Simulation summary

| crystal | symmetry | method | remark | result |
|---|---|---|---|---|
| Fe6OF11 | No. 8 | r²SCAN+U and HSE06 | signs depend on the cell's orientation | piezoelectric stress coefficient e31 -0.03 C m⁻²; piezoelectric stress coefficient e32 -0.03 C m⁻²; piezoelectric stress coefficient e33 0.08 C m⁻²; piezoelectric stress coefficient e35 0.08 C m⁻² |
| Cu2HgSiSe3S | Cm | DFT-r2SCAN | signs depend on the cell's orientation | piezoelectric stress coefficient e31 0.15 C m⁻²; piezoelectric stress coefficient e32 0.14 C m⁻²; piezoelectric stress coefficient e33 0.07 C m⁻²; piezoelectric stress coefficient e35 -0.02 C m⁻² |
| Ge3(PO4)F3 | No. 1 | DFT-r2SCAN | signs depend on the cell's orientation | piezoelectric stress coefficient e11 -0.55 C m⁻²; piezoelectric stress coefficient e12 -0.02 C m⁻²; piezoelectric stress coefficient e13 0.03 C m⁻²; piezoelectric stress coefficient e14 0.16 C m⁻²; piezoelectric stress coefficient e15 0.14 C m⁻²; piezoelectric stress coefficient e16 0.11 C m⁻² |
| MgNb4O10 | No. 1 | DFT-r2SCAN | signs depend on the cell's orientation | piezoelectric stress coefficient e11 -0.40 C m⁻²; piezoelectric stress coefficient e12 -0.09 C m⁻²; piezoelectric stress coefficient e13 0.10 C m⁻²; piezoelectric stress coefficient e14 -0.35 C m⁻²; piezoelectric stress coefficient e15 0.24 C m⁻²; piezoelectric stress coefficient e16 -0.53 C m⁻² |
| K2SrCdSb2 | No. 26 | r²SCAN+rVV10 and r²SCAN | signs depend on the cell's orientation | piezoelectric stress coefficient e15 0.22 C m⁻²; piezoelectric stress coefficient e24 0.34 C m⁻²; piezoelectric stress coefficient e31 0.31 C m⁻²; piezoelectric stress coefficient e32 0.28 C m⁻²; piezoelectric stress coefficient e33 -0.50 C m⁻² |
| Mg2FeRuO6 | R3 | r²SCAN+U and HSE06 | signs depend on the cell's orientation | piezoelectric stress coefficient e11 -0.15 C m⁻²; piezoelectric stress coefficient e14 -0.02 C m⁻²; piezoelectric stress coefficient e15 1.09 C m⁻²; piezoelectric stress coefficient e22 0.43 C m⁻²; piezoelectric stress coefficient e31 0.23 C m⁻²; piezoelectric stress coefficient e33 1.23 C m⁻² |
| Ba5Bi2O10 | Cc | DFT-r2SCAN | signs depend on the cell's orientation | piezoelectric stress coefficient e11 0.14 C m⁻²; piezoelectric stress coefficient e12 0.27 C m⁻²; piezoelectric stress coefficient e13 0.28 C m⁻²; piezoelectric stress coefficient e15 0.11 C m⁻²; piezoelectric stress coefficient e24 0.01 C m⁻²; piezoelectric stress coefficient e26 0.19 C m⁻² |
| wurtzite ZnTe | - | r²SCAN+rVV10 and r²SCAN | signs depend on the cell's orientation | piezoelectric stress coefficient e15 -0.01 C m⁻²; piezoelectric stress coefficient e31 -0.01 C m⁻²; piezoelectric stress coefficient e33 -0.10 C m⁻² |
| BaAgAuSnSe4 | No. 5 | r²SCAN+rVV10 and r²SCAN | signs depend on the cell's orientation | piezoelectric stress coefficient e14 0.14 C m⁻²; piezoelectric stress coefficient e16 0.19 C m⁻²; piezoelectric stress coefficient e21 0.13 C m⁻²; piezoelectric stress coefficient e22 -0.05 C m⁻²; piezoelectric stress coefficient e23 0.01 C m⁻²; piezoelectric stress coefficient e25 0.04 C m⁻² |
| Ag2HgSiSe2S2 | No. 42 | DFT-r2SCAN | signs depend on the cell's orientation | piezoelectric stress coefficient e15 -0.51 C m⁻²; piezoelectric stress coefficient e24 0.26 C m⁻²; piezoelectric stress coefficient e31 0.10 C m⁻²; piezoelectric stress coefficient e32 0.26 C m⁻²; piezoelectric stress coefficient e33 0.04 C m⁻² |
| wurtzite GaAs | No. 186 | DFT-r2SCAN | signs depend on the cell's orientation | piezoelectric stress coefficient e15 0.07 C m⁻²; piezoelectric stress coefficient e31 0.09 C m⁻²; piezoelectric stress coefficient e33 -0.31 C m⁻² |
| KGdGeS4 | P21 | r²SCAN+rVV10 and HSE06 | signs depend on the cell's orientation | piezoelectric stress coefficient e34 -0.06 C m⁻²; piezoelectric stress coefficient e36 0.03 C m⁻² |
| TaTeO5 | P1 | DFT-r2SCAN | signs depend on the cell's orientation | piezoelectric stress coefficient e21 -0.01 C m⁻²; piezoelectric stress coefficient e22 -1.22 C m⁻²; piezoelectric stress coefficient e23 -1.08 C m⁻²; piezoelectric stress coefficient e24 0.53 C m⁻²; piezoelectric stress coefficient e25 -0.47 C m⁻²; piezoelectric stress coefficient e26 0.38 C m⁻² |
| SrLaMnSnO6 | No. 1 | r²SCAN+U and HSE06 | signs depend on the cell's orientation | piezoelectric stress coefficient e11 0.42 C m⁻²; piezoelectric stress coefficient e12 0.15 C m⁻²; piezoelectric stress coefficient e13 -0.13 C m⁻²; piezoelectric stress coefficient e14 0.14 C m⁻²; piezoelectric stress coefficient e15 -0.02 C m⁻²; piezoelectric stress coefficient e16 -0.10 C m⁻² |
| Rb6Si10O23 | No. 38 | DFT-r2SCAN | signs depend on the cell's orientation | piezoelectric stress coefficient e15 0.09 C m⁻²; piezoelectric stress coefficient e24 -0.02 C m⁻²; piezoelectric stress coefficient e31 0.08 C m⁻²; piezoelectric stress coefficient e32 -0.11 C m⁻²; piezoelectric stress coefficient e33 -0.09 C m⁻² |
| Ba2Se3S | No. 1 | r²SCAN+rVV10 and r²SCAN | signs depend on the cell's orientation | piezoelectric stress coefficient e31 -0.03 C m⁻²; piezoelectric stress coefficient e32 0.08 C m⁻²; piezoelectric stress coefficient e33 0.01 C m⁻²; piezoelectric stress coefficient e34 0.02 C m⁻²; piezoelectric stress coefficient e35 -0.01 C m⁻²; piezoelectric stress coefficient e36 0.01 C m⁻² |
| Ba2Si3O8 | No. 4 | DFT-r2SCAN | signs depend on the cell's orientation | piezoelectric stress coefficient e14 -0.04 C m⁻²; piezoelectric stress coefficient e16 -0.04 C m⁻²; piezoelectric stress coefficient e21 0.00 C m⁻²; piezoelectric stress coefficient e22 0.05 C m⁻²; piezoelectric stress coefficient e23 0.03 C m⁻²; piezoelectric stress coefficient e25 -0.05 C m⁻² |
| Ba2TeSe5 | Cm | r²SCAN+rVV10 and r²SCAN | signs depend on the cell's orientation | piezoelectric stress coefficient e31 0.11 C m⁻²; piezoelectric stress coefficient e32 0.04 C m⁻²; piezoelectric stress coefficient e33 -0.03 C m⁻²; piezoelectric stress coefficient e35 -0.03 C m⁻² |
| La6Ge2RuS14 | No. 143 | DFT-r2SCAN | signs depend on the cell's orientation | piezoelectric stress coefficient e11 0.00 C m⁻²; piezoelectric stress coefficient e14 0.04 C m⁻²; piezoelectric stress coefficient e15 0.20 C m⁻²; piezoelectric stress coefficient e22 -0.03 C m⁻²; piezoelectric stress coefficient e31 0.53 C m⁻²; piezoelectric stress coefficient e33 -0.37 C m⁻² |
| HgZnTe2 | No. 26 | r²SCAN+rVV10 and r²SCAN | signs depend on the cell's orientation | piezoelectric stress coefficient e15 -0.07 C m⁻²; piezoelectric stress coefficient e24 -0.05 C m⁻²; piezoelectric stress coefficient e31 -0.13 C m⁻²; piezoelectric stress coefficient e32 -0.09 C m⁻²; piezoelectric stress coefficient e33 0.04 C m⁻² |
| h-MnInO3 | No. 185 | r²SCAN+U and HSE06 | signs depend on the cell's orientation | piezoelectric stress coefficient e15 0.14 C m⁻²; piezoelectric stress coefficient e31 0.13 C m⁻²; piezoelectric stress coefficient e33 -0.57 C m⁻² |
| Cu3TaTe3Se | No. 160 | r²SCAN+rVV10 and r²SCAN | signs depend on the cell's orientation | piezoelectric stress coefficient e15 0.08 C m⁻²; piezoelectric stress coefficient e22 0.06 C m⁻²; piezoelectric stress coefficient e31 0.02 C m⁻²; piezoelectric stress coefficient e33 -0.18 C m⁻² |